First-principles data

BiCuSe₂ (#166) by derived from a calculation of effective masses (r2SCAN on HSE06's structure, without spin-orbit coupling) → electron Fermi surface complexity factor 4.6